{"formula": "CsBaBi₂Nb₃O₁₂", "sg": "No. 155", "xc": "PBEsol", "cell volume (hexagonal axes, Z = 3) [Å³]": 1031}
{"formula": "GaPSe₄", "sg": "No. 82", "xc": "PBE", "unit cell volume (Z = 2) [Å³]": 334.8}
{"formula": "SrZrTe₆", "sg": "No. 38", "xc": "PBE+D3(BJ)", "cell volume [Å³]": 464.1, "number of formula units Z": 2}
{"formula": "KLi₂As", "sg": "No. 59", "xc": "HSE06", "cell volume (8 atoms) [Å³]": 186.3}
{"formula": "Rh3Zn2Bi", "sg": "P-3m1", "xc": "PBEsol", "cell volume V [Å³]": 90.82, "number of formula units Z": 1}
{"formula": "hexagonal GaS", "xc": "MACE-MPA-0+D3(BJ) (machine-learned potential)", "volume of the conventional unit cell [Å³]": 170.8, "number of atoms in the cell": 8, "volume per atom [Å³]": 21.35}
{"formula": "Ti₄Si₂CN", "sg": "No. 164", "xc": "HISS", "conventional cell volume [Å³]": 97.60, "number of atoms in the cell": 8}
{"formula": "K₂MnIrO₆", "sg": "No. 225", "xc": "r²SCAN", "volume of the conventional unit cell (Z = 4) [Å³]": 452.8}
{"formula": "D022 TiAl₃", "sg": "No. 139", "xc": "r²SCAN", "volume of the unit cell (8 atoms) [Å³]": 125.1, "volume per atom [Å³]": 15.63}
{"formula": "Tl₂MgSnS₄", "sg": "No. 121", "xc": "r2SCAN+rVV10", "unit-cell volume (16 atoms) [Å³]": 398.7}
{"formula": "monoclinic ZrO₂", "sg": "No. 14", "xc": "PET-MAD-S 1.6 (machine-learned potential)", "unit cell volume (Z = 4) [Å³]": 141.8}
{"formula": "alpha-quartz SiO2", "sg": "P3221", "xc": "SevenNet-0 (machine-learned potential)", "volume of the conventional unit cell (9 atoms) [Å³]": 120.3, "volume per atom [Å³]": 13.37}
{"formula": "Ag5Cl4Br", "sg": "I4/mmm", "xc": "r²SCAN", "unit cell volume (20 atoms) [Å³]": 438.6}
{"formula": "SrPtAl2Si", "sg": "Fmm2", "xc": "PET-OMat-S (machine-learned potential)", "volume of the conventional unit cell [Å³]": 397.9, "number of formula units Z": 4}
{"formula": "Ta₂WCo", "sg": "No. 225", "xc": "EAM (force field)", "unit cell volume [Å³]": 255.4, "number of atoms in the cell": 16, "volume per atom [Å³]": 15.96}
{"formula": "GePb₉", "sg": "No. 160", "xc": "r²SCAN", "cell volume V (hexagonal axes) [Å³]": 1199, "number of formula units Z": 3}
{"formula": "CaPdAuAg", "sg": "No. 119", "xc": "PBEsol", "cell volume V [Å³]": 144.7, "number of atoms in the cell": 8, "volume per atom [Å³]": 18.09}
{"formula": "Hf₂Ni₂AlSb", "sg": "No. 122", "xc": "r²SCAN", "cell volume V (24 atoms) [Å³]": 428.6, "volume per atom [Å³]": 17.86}
{"formula": "ZrTiSe₂Te₂", "sg": "No. 164", "xc": "rev-vdW-DF2", "unit cell volume [Å³]": 154.4, "number of atoms in the cell": 6, "volume per atom [Å³]": 25.74}
{"formula": "TiRuIrGa", "sg": "No. 216", "xc": "r²SCAN", "unit cell volume [Å³]": 224.0, "number of atoms in the cell": 16}
{"formula": "SrAuGa₆", "sg": "No. 123", "xc": "optB88-vdW", "volume of the unit cell (Z = 1) [Å³]": 171.9}
{"formula": "Ni₃In", "sg": "No. 139", "xc": "PET-OMat-S (machine-learned potential)", "unit cell volume [Å³]": 103.8, "number of atoms in the cell": 8, "volume per atom [Å³]": 12.98}
{"formula": "Ruddlesden–Popper Ba₃Zr₂O₇", "xc": "r²SCAN", "unit-cell volume (24 atoms) [Å³]": 386.2}
{"formula": "KBiF₆", "sg": "No. 132", "xc": "PBEsol", "conventional cell volume [Å³]": 285.6, "number of atoms in the cell": 16}